First-principles data

* Cu3I2Cl (No. 58): r2SCAN+rVV10 cell volume V 557.8 Å³, number of formula units Z 4